Simulation summary

Formula; Space group; Theory; Result
P-31m Li2ZrF6(10-10) on P212121 GeF2(011), fit 2; -; r2SCAN+rVV10 with HSE06 band edges; "valence offset (film less substrate) -3.12 eV; conduction offset (film less substrate) 0.722 eV"
Cs3Hf2KO6; P-1, #2; HSE06 hybrid DFT; lattice thermal conductivity in its best direction at 300 K by the Boltzmann equation in HSE06 1.49 W/(m K)